Calculated properties

1. Al2Si2O7 (C2/m), holes: HSE06+SOC S (300 K, doping 1e+18 cm⁻³) 764 μV K⁻¹, S (300 K, doping 1e+19 cm⁻³) 566 μV K⁻¹, S (300 K, doping 1e+20 cm⁻³) 370 μV K⁻¹, S (300 K, doping 1e+21 cm⁻³) 188 μV K⁻¹
2. BaMg3(CO3)4 (R32), O vacancy, site 18f at 0.01 0.22 0.2, in the growth that favours it most: r2SCAN with HSE06 band edges (remark: further charges may be stable) energy of formation for net charge +2 with the electron chemical potential at the VBM -2.92 eV, energy of formation for net charge +1 with the electron chemical potential at the VBM -0.05 eV, energy of formation for net charge 0 with the electron chemical potential at the VBM 2.20 eV, energy of formation for net charge -1 with the electron chemical potential at the VBM 7.63 eV
3. Ge₅STe₄ (Imm2), (010) surface plane, Te-terminated, with Ge beneath, from the bulk band edges: r2SCAN+rVV10 conduction band minimum below the vacuum level 4.09 eV
4. Se₂Te₄W₃ (P3m1): DFT-LDA formation enthalpy -0.23 eV per atom
5. C₈H₁₆MnN₈O₆ (P2₁/c): r2SCAN+rVV10 closest O–H contact distance 0.97 Å, closest C–H contact distance 1.08 Å, nearest-neighbour N–N distance 1.31 Å, closest C–N contact distance 1.34 Å, nearest-neighbour C–C distance 1.38 Å, closest Mn–O contact distance 2.13 Å
6. Bi₃Nb₄Rh₄Sb (P4̄3m): PBEsol+DMFT largest screened d-shell local moment in the paramagnetic phase 1.057 μB, maximum short-time (τ = 0) d-shell moment 2.035 μB, ratio of the quasiparticle effective mass to the band mass 1.349
7. Al₄CoLa (Cmcm): PBEsol+SOC DOS near E_F (about ±0.4 eV) 0.453 states/eV per atom
8. InMgNiPt (F4̄3m), at 6 GPa: GGA-PBEsol DOS near E_F (about ±0.2 eV) 0.489 states/eV per atom, Fermi-surface average of v_F 6.892 10⁵ m/s
9. cadmium chromium selenide spinel, at 600 kelvin: r²SCAN median free path ℓ of the phonons that carry heat 65 nm, median phonon group velocity (heat-carrying modes) 2.2 km/s, median lifetime of heat-carrying phonons 21 ps
10. LiCSO3F3 (P21/c): r2SCAN+rVV10 shifted to the HSE06 gap principal refractive index at 589 nm (6° from a) 1.46, index of refraction along b at a wavelength of 589 nm 1.48, refractive index approximately perpendicular to (001) at a wavelength of 589 nm 1.49
11. kesterite Ag2ZnGeSe4, substitutional thulium impurity at the silver site, direct coordinates 0 0.5 0.25, Wyckoff symbol 2c: r2SCAN with HSE06 band edges (remark: further charges may be stable) zero-phonon energy for hole capture at a centre of charge 0 1.02 eV, d_FC (hole capture, initial charge state 0) 0.38 eV, average phonon energy for hole capture in charge state 0 17 meV, lower limit on the Huang–Rhys factor for hole capture by a center of charge 0 22.4, classical hole capture barrier from the configuration coordinate diagram (initial charge 0) 0.27 eV, luminescence peak if a centre of charge 0 captures a hole radiatively 0.64 eV
12. Co2Ge (Pnma), (100) surface, 7.4 Å film: r²SCAN DOS near E_F (about ±0.2 eV) 0.763 states/eV per atom, degree of spin polarisation around E_F -50.19 %, max. atomic spin moment m_s 2.015 μB
13. ZnCoPuO6 (P-31c): r2SCAN+U shifted to the HSE06 gap theoretical absorption onset energy minus bandgap 0.15 eV, E_onset (direct absorption, α = 10/μm) 2.69 eV, optical absorption coefficient for vertical transitions at a wavelength of 589 nm 0.00 per μm, maximum theoretical PV efficiency for a 0.5-micrometer-thick absorber (direct absorption only) 11.7 %
14. Zn3InAlSe3S3 (P1): r2SCAN+D4 (remark: doubtful: it includes the strain energy of another functional's geometry) formation enthalpy -0.93 eV per atom
15. Sr2Ag2NiO2Se2 (I4/mmm), (103) surface, ending in SrAg over Se, from the bulk band edges: r²SCAN conduction band minimum below the vacuum level 3.15 eV
16. BaS₃Ta (P6₃/mmc), mobile electrons: r2SCAN+SOC (remark: The undoped crystal's own electrons and holes change the coefficient by 10 μV/K or more up to 10²¹ per cm³ at 300 K, up to 10²¹ at 600 K and up to 10²¹ at 900 K, and the second set's often at heavier doping and lower temperature too. Those values, of which some even have their sign reversed, hang on the overlap, and on giving electrons and holes the same relaxation time. r2SCAN can close a real gap) maximum PF/τ at 300 K 0.0017 ×10¹⁰ W/(m K² s)